{"formula": "LiPtH2F8", "sg": "P-1", "xc": "r2SCAN+rVV10", "mean Bader charge (Li) [e]": 0.92, "mean Bader charge (Pt) [e]": 2.30, "mean Bader charge (H) [e]": 0.76, "mean Bader charge (F) [e]": -0.59}
{"formula": "ScZrAl2", "sg": "P4/mmm", "xc": "r²SCAN", "mean Bader charge (Sc) [e]": 1.24, "mean Bader charge (Zr) [e]": 0.78, "mean Bader charge (Al) [e]": -1.01}
{"formula": "Nb3Mo2", "sg": "I4/mmm", "xc": "r²SCAN", "mean Bader charge (Nb) [e]": 0.41, "mean Bader charge (Mo) [e]": -0.61}
{"formula": "Mn3C2", "sg": "Pnma", "xc": "r²SCAN", "mean Bader charge (Mn) [e]": 0.94, "mean Bader charge (C) [e]": -1.40}